Calculations on ThSi2-type barium digermanide with PBE+D3 yield a unit cell volume (12 atoms) of 330.4 Å³.

Calculations on IrMo3Te5 (space group P-1) with r²SCAN+rVV10 yield a unit cell volume of 1485 Å³ and a number of atoms in the cell of 54.

With PET-OMat-S (machine-learned potential), we obtain for TiCoSi (space group P-62m) a unit cell volume of 116.7 Å³, a number of formula units Z of 3 and a volume per atom of 12.97 Å³.

Calculations on Ba<sub>3</sub>Pd<sub>2</sub>Au<sub>2</sub>Ge<sub>4</sub> (space group Immm) with r²SCAN yield a unit cell volume of 546.5 Å³ and a number of atoms in the cell of 22.

Calculations on Ge<sub>6</sub>SnTe<sub>8</sub> (space group R-3) with rev-vdW-DF2 yield a unit cell volume (hexagonal axes, 45 atoms) of 1358 Å³ and a volume per atom of 30.18 Å³.

Calculations on NaNCO (space group Cmcm) with r²SCAN+D3(BJ) yield a unit cell volume of 218.6 Å³, a number of formula units Z of 4 and a volume per atom of 13.66 Å³.

Calculations on VTe2 (space group P-3m1) with r²SCAN+rVV10 yield a unit cell volume of 77.62 Å³ and a number of atoms in the cell of 3.

Calculations on TiFe<sub>3</sub>P (space group P4/nmm) with r²SCAN+rVV10 yield a unit cell volume (10 atoms) of 125.2 Å³.

With vdW-DF3-opt2, we obtain for dichromium boride (space group I4/mcm) a unit cell volume of 110.9 Å³ and a number of formula units Z of 4.

Calculations on tin hypothiodiphosphate (space group Pc) with r²SCAN+D4 yield a unit cell volume of 476.6 Å³, a number of formula units Z of 2 and a volume per atom of 23.83 Å³.

With PBEsol, we obtain for TaCl4 (space group P4/mcc) a unit cell volume of 308.1 Å³ and a number of atoms in the cell of 10.

With HSE06, we obtain for Cs2Pb2BrCl5 (space group Cm) a unit cell volume (20 atoms) of 718.7 Å³ and a volume per atom of 35.94 Å³.

With optB88-vdW, we obtain for ScRhPtPd (space group Pmmm) a unit cell volume of 63.03 Å³ and a number of formula units Z of 1.

With PBE, we obtain for SrNd<sub>2</sub>Se<sub>4</sub> (space group I-42d) a unit cell volume of 744.2 Å³ and a number of atoms in the cell of 28.

Calculations on YFeCuSi<sub>2</sub> (space group I-4m2) with r²SCAN yield a unit cell volume of 155.6 Å³ and a number of formula units Z of 2.

With PBE+D3, we obtain for half-Heusler MnNiSb (space group F-43m) a unit cell volume of 199.3 Å³, a number of atoms in the cell of 12 and a volume per atom of 16.61 Å³.

Calculations on Ba3V2O8 (space group R-3m) with r²SCAN+U yield a unit cell volume (hexagonal axes, Z = 3) of 620.1 Å³ and a volume per atom of 15.90 Å³.

With rev-vdW-DF2, we obtain for body-centered cubic elemental silver a unit cell volume of 34.63 Å³ and a number of atoms in the cell of 2.

With PBEsol, we obtain for V<sub>3</sub>In (space group Pm-3n) a unit cell volume of 118.1 Å³ and a number of formula units Z of 2.

Calculations on ZrPd<sub>6</sub>Sb (space group P4/mmm) with PET-MAD-S 1.6 (machine-learned potential) yield a unit cell volume (8 atoms) of 130.2 Å³ and a volume per atom of 16.27 Å³.

Calculations on K<sub>8</sub>Ba<sub>8</sub>Nb<sub>8</sub>TeS<sub>31</sub> (space group P1) with HSEsol yield a unit cell volume of 1615 Å³, a number of formula units Z of 1 and a volume per atom of 28.84 Å³.

Calculations on bismuth telluride iodide (space group Pnma) with r²SCAN+rVV10 yield a unit cell volume (Z = 4) of 444.7 Å³.

Calculations on ZrTaS<sub>4</sub> (space group P2/m) with r²SCAN+D4 yield a unit cell volume of 127.6 Å³ and a number of formula units Z of 1.

With PBEsol, we obtain for Zr<sub>2</sub>Ti<sub>2</sub>Fe<sub>2</sub>As<sub>3</sub> (space group Amm2) a unit cell volume of 269.7 Å³ and a number of formula units Z of 2.